Computed values

When AlB2-type NbB2 in P6/mmm is calculated with SCAN, the average DOS within approximately ±0.2 eV of the Fermi level is 0.336 states/eV per atom and the mean carrier speed at the Fermi energy is 8.389 10⁵ m/s.
When trigonal intermetallic La3In2Al in P-3m1, #164 is calculated with optB88-vdW, the average DOS within approximately ±0.2 eV of the Fermi level is 0.551 states/eV per atom.